ZrPdLi4O6 (space group C2) was studied in hybrid DFT (HSE06), where its calculated bandgap equals 3.5 eV.

MnNiKS3 (space group P21/m) was studied in DFT (r2SCAN), where its cell volume per atom equals 22 Å³ per atom.